compound & symmetry & functional & result \\
\hline
Lu2CoSn4 & Cmcm & PBE & unit cell volume (28 atoms) 644.8 Å³ \\
CrAl$_6$ & Cmcm & r2SCAN & unit cell volume 439.9 Å³; number of formula units Z 4 \\
IrCuZn$_6$ & Pmm2 & r2SCAN & unit cell volume (Z = 1) 107.5 Å³; volume per atom 13.44 Å³ \\
ZnCd3S4 & P-43m & Stillinger-Weber (force field) & unit cell volume 188.3 Å³; number of formula units Z 1 \\
magnesium aluminate spinel & Fd-3m & MS2 & unit cell volume 527.5 Å³; number of formula units Z 8 \\
fcc copper & - & PBEsol & unit cell volume 45.38 Å³; number of atoms in the cell 4; volume per atom 11.34 Å³ \\
Ba$_2$Zr$_2$Pd$_3$O$_8$ & I4/mmm & PET-OMat-S (machine-learned potential) & unit cell volume 476.5 Å³; number of atoms in the cell 30 \\
Ca$_3$Fe$_2$O$_6$ & I4/mmm & PET-OMat-S (machine-learned potential) & unit cell volume (22 atoms) 286.0 Å³ \\
TaMoS$_2$Te$_2$ & P3m1 & PBE+D3(BJ) & unit cell volume 126.7 Å³; number of formula units Z 1 \\
TiPd$_5$Si & P4/mmm & r2SCAN & unit cell volume 104.5 Å³; number of atoms in the cell 7 \\
Ba$_2$SrIn$_2$As$_2$P$_2$ & Cm & MACE-MPA-0+D3(BJ) (machine-learned potential) & unit cell volume (Z = 2) 515.5 Å³ \\
Li & Fm-3m & PET-OMAD-S (machine-learned potential) & unit cell volume 80.89 Å³; number of atoms in the cell 4; volume per atom 20.22 Å³ \\